Calculated properties

We ran r2SCAN on Fe3Pd8 [C2/m] and found that its unit cell volume is 315.5 Å³ and its number of formula units Z is 2.